Calculated properties

SrSnO2 [P2_1/m, monoclinic] was studied in DFT (PBEsol), where its cell volume (8 atoms) equals 162.4 Å³. Within DFT (r2SCAN), AcPaO4 [C2/c] is found to have a cell volume (Z = 4) of 368.2 Å³. B3AlP3As [Amm2, orthorhombic] was studied in MACE-MPA-0 (machine-learned potential), where its cell volume equals 225.6 Å³ and its number of atoms in the cell equals 16. IrGa [P6_3/mmc, hexagonal] was studied in DFT (r2SCAN), where its cell volume (4 atoms) equals 63.55 Å³. Within DFT (PBEsol), zinc silicon diphosphide (ZnSiP2) [Aem2, orthorhombic] is found to have a cell volume (Z = 8) of 602.1 Å³. Al8NP7 [P-4m2] was studied in DFT (r2SCAN), where its cell volume (16 atoms) equals 302.6 Å³ and its volume per atom equals 18.92 Å³. InGaN2 [Pmn2_1, orthorhombic] was studied in CHGNet 0.3.0 (machine-learned potential), where its cell volume equals 109.5 Å³ and its number of formula units Z equals 2. CoGa2O5 [P-1, triclinic] was studied in r²SCAN+U, where its cell volume (80 atoms) equals 844.0 Å³.